First-principles data

At the RPBE level, η-MgZn2 (P63/mmc) (remark: relaxed again to a volume 8% larger than its try's) shows a DFT (RPBE) adsorption energy for C* of 3.51 eV.
According to RPBE, the (1 3 1) face of Mn5Al (Cmmm) (slab: large) (remark: relaxed again to a volume 8% smaller than its try's) has a DFT (RPBE) adsorption energy for C* of 1.64 eV, a DFT (RPBE) adsorption energy for O* of -1.17 eV and a ΔE_C* − ΔE_O* (RPBE) of 2.81 eV.